Calculated properties

r2SCAN + spin-orbit coupling predicts that V2MnGa [Immm] has a m_orb(V) for M ∥ b of -0.026 μB and a m_orb(V) for M ∥ a of -0.023 μB.

r2SCAN + spin-orbit coupling gives tetragonal Fe₆AlSn [P4/mmm, no. 123] a m_orb(Sn) for M ∥ a of 0.002 μB.

r2SCAN + spin-orbit coupling gives cubic LaMgFe₄ [F4̄3m, no. 216] a m_orb(La) for M ∥ a of -0.013 μB and a m_orb(Fe) for M ∥ a of 0.035 μB.

r2SCAN + spin-orbit coupling gives CoPt2 [Pnma] a Co orbital moment for magnetization along the c axis of 0.068 μB and a m_orb(Co) for M ∥ a of 0.056 μB.

r2SCAN + spin-orbit coupling gives cubic MnPdPtCu [F4̄3m, no. 216] a Cu orbital moment for magnetization along [110] of 0.003 μB.

r2SCAN + spin-orbit coupling predicts that monoclinic BaCrSe₂F [P2₁/m, no. 11] has a m_orb(Cr) for M ∥ b of -0.007 μB.

r2SCAN + spin-orbit coupling predicts that Hf2VZn [P4/mmm] has a V orbital moment for magnetization along the c axis of -0.130 μB.

r2SCAN + spin-orbit coupling gives orthorhombic ZnCrN₂ [Pna2₁, no. 33] a Cr orbital moment for magnetization along the c axis of -0.023 μB and a m_orb(Cr) for M ∥ b of -0.023 μB.

r2SCAN + spin-orbit coupling gives cubic Fe₂RhSn [F4̄3m, no. 216] a m_orb(Rh) for M ∥ a of 0.017 μB.

r2SCAN + spin-orbit coupling gives V2Fe3Ge [P63/mmc] a V orbital moment for magnetization along the c axis of -0.031 μB and a m_orb(V) for M ∥ a of -0.031 μB.

r2SCAN + spin-orbit coupling predicts that tetragonal Sc₄Co₃Pd [P4/mmm, no. 123] has a Pd orbital moment for magnetization along the c axis of 0.013 μB and a m_orb(Pd) for M ∥ a of 0.014 μB.

r2SCAN + spin-orbit coupling predicts that cubic Mn₂MoAl [Fm3̄m, no. 225] has a m_orb(Mn) for M ∥ a of 0.007 μB and a m_orb(Mo) for M ∥ a of -0.011 μB.